{"compound": "InGa₂Sb₃", "space_group": "Cc", "system": "magnesium-on-gallium substitution, Wyckoff position 4a (0.5, 0.25, 1.0)", "method": "r2SCAN+rVV10 with HSE06 band edges", "acceptor level (0/-) above E_v [eV]": 0.01, "acceptor level (0/-) below E_c [eV]": 0.63}